## Nb₅Pt₄Cu (#123)
DFT (r2SCAN) results
unit cell volume (Z = 1): 159.0 Å³
volume per atom: 15.90 Å³

## Cu₃Sn₂O₅ (#36)
r²SCAN+rVV10 results
cell volume V: 465.6 Å³
number of atoms in the cell: 40
volume per atom: 11.64 Å³

## Pb₃GeSe₄ (#12)
r²SCAN+rVV10 results
unit cell volume: 961.7 Å³
number of formula units Z: 4

## HfAuAl (#187)
optPBE-vdW results
volume of the conventional unit cell: 55.18 Å³
number of formula units Z: 1

## rock-salt magnesium sulfide (#225)
DFT (r2SCAN) results
volume of the unit cell: 140.1 Å³
number of atoms in the cell: 8

## Th₂CoC₂ (#139)
DFT (r2SCAN) results
unit cell volume (Z = 2): 176.1 Å³

## YZnBC (#129)
DFT (r2SCAN) results
unit cell volume (Z = 2): 105.9 Å³

## Co₄Pd (#166)
r²SCAN+rVV10 results
unit cell volume (hexagonal axes): 174.5 Å³
number of atoms in the cell: 15

## LiCl (P63mc)
DFT-PBE results
unit cell volume (Z = 2): 84.15 Å³

## CsSn₂Br₅ (#140)
DFT-PBEsol results
unit cell volume: 1060 Å³
number of formula units Z: 4

## NiBi₂ (#12)
DFT-PBE results
conventional cell volume: 291.6 Å³
number of formula units Z: 4

## CsRbPb2Sn2O7 (P3)
PET-MAD-S 1.6 (machine-learned potential) results
unit cell volume (Z = 1): 287.1 Å³

## Cd₄Hg₂STe₅ (#156)
hybrid DFT (HSE06) results
unit cell volume (12 atoms): 404.2 Å³

## Cs₂ZnSnTe₄ (#121)
r²SCAN+D3(BJ)+SOC results
unit cell volume: 606.5 Å³
number of formula units Z: 2
volume per atom: 37.91 Å³

## VFeSb (#216)
PET-OMat-S (machine-learned potential) results
unit-cell volume (Z = 4): 193.9 Å³
volume per atom: 16.15 Å³

## Ga₁₂O₁₇ (#2)
DFT (r2SCAN) results
unit cell volume (58 atoms): 624.1 Å³

## Zr₂Te₃I (#156)
rev-vdW-DF2 results
cell volume: 184.7 Å³
number of formula units Z: 1

## K₄Cu₃Sn₂₀ (#146)
r²SCAN+rVV10 results
unit cell volume (hexagonal axes): 2527 Å³
number of atoms in the cell: 81

## La5Ir2Cu (I4/mcm)
DFT (r2SCAN) results
conventional cell volume (32 atoms): 890.6 Å³

## cubic calcium metasilicate perovskite (#221)
WC results
unit-cell volume: 45.76 Å³
number of atoms in the cell: 5

## BaBeGeO4 (Cm)
DFT (r2SCAN) results
conventional cell volume (14 atoms): 202.2 Å³

## Pt3Ni5 (P4/mmm)
DFT-PBEsol results
unit-cell volume: 98.12 Å³
number of formula units Z: 1

## Mg₂Au₆Sn (#12)
DFT (r2SCAN) results
unit cell volume (Z = 2): 325.8 Å³
volume per atom: 18.10 Å³

## Sr₂ScAg₄Ge₃ (#115)
PET-MAD-S 1.6 (machine-learned potential) results
volume of the conventional unit cell (Z = 1): 223.3 Å³